PBEsol run on LaOs2GaCuC in P4mm finished: cell volume (Z = 1) = 92.40 Å³
EAM (force field) run on TiPdAl in P63/mmc finished: unit cell volume = 102.0 Å³, number of atoms in the cell = 6, volume per atom = 17.00 Å³